Calculated properties

HSE06 gives antifluorite Rb2S [Fm-3m] a calculated Eg^dir of 3.463 eV.